DFT results

Calculations on GdPd2Al3 (P6/mmm) with r2SCAN yield a d(log moment)/d(log volume) of 0.04 and a K of 120 GPa.
With r2SCAN, we obtain for intermetallic Ti3Cu4 (I4/mmm, tetragonal) a d(log moment)/d(log volume) of 1.34 and a K of 148 GPa.
Calculations on Cr5P3 (I4/mcm) with r2SCAN yield a d(log moment)/d(log volume) of 3.22 and a K of 82.1 GPa.
With r2SCAN, we obtain for ZrCoCuSi2 (I-4m2) a d(log moment)/d(log volume) of 1.84 and a K of 168 GPa.
With r2SCAN, we obtain for Sc2TiZnO (P4/mmm) a d(log moment)/d(log volume) of 1.71 and a K of 116 GPa.
Calculations on BaFe(PO4)2 (C2/m, monoclinic) with r2SCAN+U yield a d(log moment)/d(log volume) of 0.56 and a K of 49.5 GPa.
Calculations on intermetallic Sr6In5 (Immm, orthorhombic) with r2SCAN yield a d(log moment)/d(log volume) of 3.00 and a K of 24.9 GPa.
With r2SCAN, we obtain for BaMnNiAs2 (barium manganese nickel arsenide) (I-4m2, tetragonal) a d(log moment)/d(log volume) of 0.79 and a K of 57.9 GPa.
With r2SCAN+rVV10, we obtain for BiRuO5 (bismuth ruthenium oxide) (P1, triclinic) a d(log moment)/d(log volume) of 0.28 and a K of 18.4 GPa.
Calculations on Ti3Sb (titanium antimonide) (I4/mcm, tetragonal) with r2SCAN yield a d(log moment)/d(log volume) of 5.22 and a K of 113 GPa.
With r2SCAN, we obtain for BaCo2P2 (I4/mmm) a d(log moment)/d(log volume) of 1.72 and a K of 89.3 GPa.
Calculations on GaIrO4 (I41md) with r2SCAN yield a d(log moment)/d(log volume) of 3.99 and a K of 238 GPa.